Computed values

trigonal Sc4MgB4ON2 [P-3m1] | r²SCAN, harmonic | ratio of the frequencies just above and just below the lowest phonon gap in r2SCAN (1 for a gapless spectrum): 1 | zero-point energy EZP from r2SCAN phonons: 80.0 meV atom⁻¹ | vibrational entropy S_vib at 298 K (r2SCAN): 160 J/(mol K)
monoclinic SnMo2O8 [C2/m] | r²SCAN+rVV10, harmonic | ratio of the frequencies just above and just below the lowest phonon gap in r2SCAN (1 for a gapless spectrum): 1.04 | zero-point energy EZP from r2SCAN phonons: 74.3 meV atom⁻¹ | vibrational entropy S_vib at 298 K (r2SCAN): 222 J/(mol K)
orthorhombic CdIn2GeN4 [Pmn2_1] | r²SCAN, harmonic | ratio of the frequencies just above and just below the lowest phonon gap in r2SCAN (1 for a gapless spectrum): 1.11 | zero-point energy EZP from r2SCAN phonons: 66.4 meV atom⁻¹ | vibrational entropy S_vib at 298 K (r2SCAN): 170.4 J/(mol K)
rhombohedral Ti2Pt15Sn3 [R-3m] | r²SCAN, harmonic | ratio of the frequencies just above and just below the lowest phonon gap in r2SCAN (1 for a gapless spectrum): 1 | zero-point energy EZP from r2SCAN phonons: 22.0 meV atom⁻¹ | vibrational entropy S_vib at 298 K (r2SCAN): 830 J/(mol K)
monoclinic MgBe2Te3 [Cc] | r²SCAN, harmonic | ratio of the frequencies just above and just below the lowest phonon gap in r2SCAN (1 for a gapless spectrum): 1.7 | zero-point energy EZP from r2SCAN phonons: 42.7 meV atom⁻¹ | vibrational entropy S_vib at 298 K (r2SCAN): 183.0 J/(mol K)
tetragonal Ag2BeSiS4 [I-4] | r²SCAN, harmonic | ratio of the frequencies just above and just below the lowest phonon gap in r2SCAN (1 for a gapless spectrum): 1.08 | zero-point energy EZP from r2SCAN phonons: 48.0 meV atom⁻¹ | vibrational entropy S_vib at 298 K (r2SCAN): 232.0 J/(mol K)
scheelite-type ZrGeO4 | r²SCAN, harmonic | ratio of the frequencies just above and just below the lowest phonon gap in r2SCAN (1 for a gapless spectrum): 1.02 | zero-point energy EZP from r2SCAN phonons: 77.2 meV atom⁻¹ | vibrational entropy S_vib at 298 K (r2SCAN): 94.8 J/(mol K)
orthorhombic Sr2Ag5Ga5 [Pmmm] | r²SCAN, harmonic | ratio of the frequencies just above and just below the lowest phonon gap in r2SCAN (1 for a gapless spectrum): 1 | zero-point energy EZP from r2SCAN phonons: 19.4 meV atom⁻¹ | vibrational entropy S_vib at 298 K (r2SCAN): 535 J/(mol K)